Simulation summary

1. Sc$_2$PdAg [#123]: DFT-PBEsol cell volume V (4 atoms) 73.56 Å³